DFT results

- Al2 Co3 Sc1 (No. 164): DFT-r2SCAN V/N 13 Å³ per atom